Calculated properties

r2SCAN with HSE06 band edges gives a Li_{i} center in MgSeO4 (magnesium selenate) (space group Cmcm) (chemical potentials set by the host's decomposition products) (remark: further charges may be stable) a defect formation energy at mid-gap of 0.51 eV.
r2SCAN with HSE06 band edges gives F vacancy in SrSnF6 (space group Fm-3m) (in the growth that favours it most) a defect formation energy at mid-gap of 0.78 eV.
r2SCAN with HSE06 band edges gives a H_{i} center in Ba2Si (dibarium silicide) (space group Pnma) (in the growth regime where the defect forms most readily) a defect formation energy at mid-gap of 0.47 eV.
r2SCAN with HSE06 band edges gives a V_{Cu} center in Cu2GaBS4 (space group I-4) (growth environment most conducive to this defect, lattice site 2c (0, 0.5, 0.25)) a defect formation energy at mid-gap of -0.54 eV.
r2SCAN with HSE06 band edges predicts that a V_{Mo} center in MoO3 (molybdenum trioxide) (space group Pna21) (in the growth regime where the defect forms most readily) (remark: further charges may be stable) has a defect formation energy at mid-gap of 7.05 eV.
r2SCAN with HSE06 band edges predicts that a V_{S} center in Cd3BeS4 (space group I-42m) (in the growth regime where the defect forms most readily) has a defect formation energy at mid-gap of 0.98 eV.
r2SCAN+rVV10 with HSE06 band edges predicts that Li on Hg's site in HgCd2Te3 (space group Cmc21) (in the growth that favours it most) has a defect formation energy at mid-gap of 0.20 eV.
r2SCAN with HSE06 band edges predicts that a F_{i} center in Cs2LiAl3F12 (space group R-3m) (in the growth regime where the defect forms most readily) has a defect formation energy at mid-gap of 0.67 eV.
r2SCAN with HSE06 band edges predicts that a Sn_{In} center in Sc4In2O9 (space group P-3c1) (in the growth regime where the defect forms most readily) has a defect formation energy at mid-gap of -0.51 eV.
r2SCAN with HSE06 band edges predicts that an Al_{Be} center in ZnBe3Se4 (space group P-43m) (in the growth regime where the defect forms most readily) has a defect formation energy at mid-gap of 0.31 eV.
r2SCAN+rVV10 with HSE06 band edges predicts that Li on Sr's site in Sr3AlP3 (space group Cmce) (site 8f at 0 0.17 0.15, in the growth that favours it most) (remark: further charges may be stable) has a defect formation energy at mid-gap of 1.23 eV.
r2SCAN with HSE06 band edges predicts that Si on As's site in Hg2(AsO4)F (space group C2/c) (in equilibrium with the phases into which the crystal would decompose) (remark: further charges may be stable) has a defect formation energy at mid-gap of 2.24 eV.